Measured properties

formula, source, Sommerfeld coefficient [mJ/(mol K²)]
Mo0.5Tc0.5 (bcc), experimental, 4.6